Computed values

Al6MoO12 in R-3 was studied in DFT (PBEsol), where its volume of the conventional unit cell (hexagonal axes, Z = 3) equals 517.1 Å³ and its volume per atom equals 9.072 Å³.

Within DFT (LDA), KScSeTe in R3m is found to have a unit cell volume (hexagonal axes, 12 atoms) of 326.5 Å³.